First-principles data

| formula | symmetry | method | remark | result |
|---|---|---|---|---|
| orthorhombic SnTi₂ | Cmcm | PBEsol | - | cell volume (12 atoms) 213.7 Å³; volume per atom 17.80 Å³ |
| trigonal CGeSi₄ | P3m1 | PET-OMAD-S (machine-learned potential) | - | volume of the unit cell (6 atoms) 101.1 Å³ |
| A15 Mo₃Os | - | PBE | - | volume of the unit cell (8 atoms) 124.6 Å³ |
| hexagonal AuSn | P6/mmm | AM05 | - | unit cell volume (6 atoms) 141.0 Å³ |
| rhombohedral Be₂CN₂V₂ | R-3m | r²SCAN+rVV10 | - | volume of the conventional unit cell (hexagonal axes, 21 atoms) 164.6 Å³; volume per atom 7.840 Å³ |
| Y5PdCu4 | P4/mmm | PBEsol | - | unit cell volume 202.3 Å³; number of formula units Z 1 |
| α-Sn | Fd-3m | PBEsol | - | unit cell volume 279.8 Å³; number of atoms in the cell 8 |
| MgZn | Pmma | r²SCAN | - | unit cell volume 69.20 Å³; number of formula units Z 2 |
| tetragonal KN₂V | I-42d | r²SCAN+rVV10 | - | unit cell volume (16 atoms) 250.4 Å³ |
| rhombohedral B₂BaGa₂S₇ | R32 | r²SCAN | - | unit-cell volume (hexagonal axes) 1016 Å³; number of atoms in the cell 36 |
| monoclinic Br₆C₆ | P2₁/c | CHGNet 0.3.0+D3(BJ) (machine-learned potential) | doubtful: it relaxed to a cell whose proportions differ from the given one's by over 8% | conventional cell volume 489.9 Å³; number of formula units Z 2 |
| monoclinic C₈H₁₀Se₄ | P2₁ | rVV10 | - | volume of the conventional unit cell (44 atoms) 542.6 Å³ |
| tetragonal AlCoRu₆ | P4/mmm | r²SCAN | - | unit cell volume (8 atoms) 106.4 Å³ |
| HfPt2Se6 | R-3 | vdW-DF3-opt2 | - | unit cell volume (hexagonal axes, 27 atoms) 619.4 Å³; volume per atom 22.94 Å³ |
| tetragonal Li₆SbSi | P4/mmm | r²SCAN | - | volume of the conventional unit cell (8 atoms) 128.2 Å³ |
| MnSiAl | P42/mmc | HSE12s | doubtful | unit cell volume (6 atoms) 102.9 Å³; volume per atom 17.16 Å³ |
| monoclinic Ni₃PdPt₂Si₂ | Pm | PBEsol | - | volume of the conventional unit cell (8 atoms) 99.71 Å³; volume per atom 12.46 Å³ |
| tetragonal FeN₂V | P-4m2 | PET-OMat-S (machine-learned potential) | - | unit cell volume (4 atoms) 40.90 Å³; volume per atom 10.22 Å³ |
| tetragonal GaNiPd | P4/nmm | HSE06 | - | unit cell volume 80.48 Å³; number of formula units Z 2; volume per atom 13.41 Å³ |
| tetragonal LaN₂Re | I-42d | r²SCAN | - | unit-cell volume (16 atoms) 233.0 Å³ |
| ScIn3O6 | Pc | MACE-MPA-0 (machine-learned potential) | - | unit-cell volume (Z = 2) 250.0 Å³; volume per atom 12.50 Å³ |
| orthorhombic Fe₂OSb | Imma | CHGNet 0.3.0 (machine-learned potential) | - | unit cell volume 287.5 Å³; number of atoms in the cell 16 |
| trigonal Mo₅W | P-3m1 | PBEsol | - | unit-cell volume (Z = 1) 92.37 Å³ |
| monoclinic AsH₂Na | Cm | PBEsol | - | unit-cell volume 129.7 Å³; number of atoms in the cell 8 |
| Ca3Ga3SbSi2O14 | P321 | r²SCAN | - | conventional cell volume 284.1 Å³; number of formula units Z 1 |
| tetragonal LiO₂Sc | I4₁/amd | r²SCAN | - | unit cell volume (16 atoms) 161.9 Å³ |
| rhombohedral Co₂Ga₄IrNi | R-3m | r²SCAN | - | volume of the conventional unit cell (hexagonal axes) 299.7 Å³; number of atoms in the cell 24; volume per atom 12.49 Å³ |
| L12 Cu₃Pd | - | MEAM (force field) | - | conventional cell volume 48.19 Å³; number of formula units Z 1; volume per atom 12.05 Å³ |
| rhombohedral Li₂N₈Pd₃S | R-3m | MACE-MPA-0 (machine-learned potential) | - | volume of the unit cell (hexagonal axes) 442.5 Å³; number of formula units Z 3 |
| hexagonal HfMoN₂ | P-6m2 | LDA | - | volume of the conventional unit cell (4 atoms) 42.16 Å³ |
| rutile HfO₂ | - | r²SCAN | - | cell volume 74.38 Å³; number of formula units Z 2 |
| rhombohedral Cr₂O₁₁Sb₂ | R32 | r²SCAN+U | - | conventional cell volume (hexagonal axes, Z = 3) 627.3 Å³; volume per atom 13.94 Å³ |